[r2SCAN] Zr2PtNiSi4 (Pm): unit-cell volume (Z = 1) = 127.0 Å³, volume per atom = 15.87 Å³
[r2SCAN+rVV10] Sn5Te7 (P-3m1): unit-cell volume (12 atoms) = 382.7 Å³
[PBEsol] MoZrN2 (P63/mmc): unit-cell volume (Z = 2) = 85.76 Å³
[r2SCAN] Sn2SiGeO8 (I-4m2): unit-cell volume (24 atoms) = 264.9 Å³, volume per atom = 11.04 Å³
[r2SCAN] Cr6WO12 (R-3): unit-cell volume (hexagonal axes, 57 atoms) = 644.1 Å³, volume per atom = 11.30 Å³
[HISS] MnAlB (C2/m): unit-cell volume (Z = 4) = 119.5 Å³
[r2SCAN] V2Ru (P-3m1): unit-cell volume (6 atoms) = 79.14 Å³
[r2SCAN] CoNi3Pt2 (P-1): unit-cell volume (Z = 2) = 149.9 Å³, volume per atom = 12.49 Å³
[MACE-MPA-0 (machine-learned potential)] MgZn4CdO6 (C2): unit-cell volume (24 atoms) = 312.7 Å³, volume per atom = 13.03 Å³
[HSE06] RbMnP (P4/nmm): unit-cell volume = 154.2 Å³, number of atoms in the cell = 6
[MACE-MPA-0 (machine-learned potential)] PbTi2SnO6 (Fm-3m): unit-cell volume (Z = 4) = 495.8 Å³, volume per atom = 12.39 Å³
[r2SCAN] SrTe2O5 (P21/c): unit-cell volume (32 atoms) = 602.2 Å³, volume per atom = 18.82 Å³
[r2SCAN] TbDyO2(CN2) (P3m1): unit-cell volume = 97.86 Å³, number of formula units Z = 1
[MACE-MPA-0+D3(BJ) (machine-learned potential)] InGaP2 (P3m1): unit-cell volume = 92.36 Å³, number of formula units Z = 1
[r2SCAN] TlAl7Cr8Sb8O48 (Cmm2): unit-cell volume = 1464 Å³, number of formula units Z = 2
[PBEsol] HgIn2Te4 (I-42m): unit-cell volume (Z = 2) = 478.9 Å³, volume per atom = 34.21 Å³
[HSE06] CsKPdBr4 (I-4m2): unit-cell volume = 567.4 Å³, number of formula units Z = 2
[PET-OMAD-S (machine-learned potential)] Cu2ZrWO6 (R-3): unit-cell volume (hexagonal axes, 30 atoms) = 333.2 Å³, volume per atom = 11.11 Å³
[rigid-ion Morse (force field)] magnesium zirconium trioxide (MgZrO3) (Cm): unit-cell volume (30 atoms) = 364.9 Å³, volume per atom = 12.16 Å³
[r2SCAN] Ge5SSe3Te (R3m): unit-cell volume (hexagonal axes) = 716.5 Å³, number of atoms in the cell = 30
[PET-MAD-S 1.6 (machine-learned potential)] RbLi2As (R-3m): unit-cell volume (hexagonal axes, Z = 3) = 304.7 Å³
[SevenNet-0 (machine-learned potential)] Sc2HgIn (Fm-3m): unit-cell volume = 359.4 Å³, number of formula units Z = 4
[r2SCAN+D3(BJ)] SiC (Cmmm): unit-cell volume (Z = 4) = 114.6 Å³
[PBEsol] Au10Ga2Al33N35 (P3m1): unit-cell volume (80 atoms) = 912.8 Å³, volume per atom = 11.41 Å³